Simulation summary

melt-quenched amorphous Zr0.74B0.17Si0.09; r2SCAN (remark: a learned potential made the glass; this method failed its lab check); thermal conductivity (electron + phonon) at 600 K 8.52 W/(m K)